DFT results

antifluorite Na2S, nitrogen substituting for sulfur (N_S), in the growth regime where the defect forms most readily
functional: r²SCAN with HSE06 band edges
charge-state +2 formation energy (EF at the VB maximum): 0.69 eV
charge-state +1 formation energy (EF at the VB maximum): 1.34 eV
charge-state 0 formation energy (EF at the VB maximum): 2.42 eV
charge-state -1 formation energy (EF at the VB maximum): 5.12 eV

YSi2(11-20) [P6/mmm] deposited on Zr5Te6(11-20) [P-3m1], coincidence cell 2
functional: r²SCAN+rVV10
interface separation energy: 1.45 J/m²
shortest distance across the interface: 2.62 Å
CPD: 0.150 eV